Calculated properties

Ca4Al2Si2O11 (C2) / DFT-r2SCAN / energy above hull: 34 meV/atom / cohesive energy: 6.24 eV/atom / density: 3.62 g/cm³